DFT results

CuIrTi6 in P4mm | r²SCAN (remark: the magnetic order is undecided) | net moment 0.00 μB/atom
N2S4 in P42nm | r²SCAN | net moment 0.00 μB/atom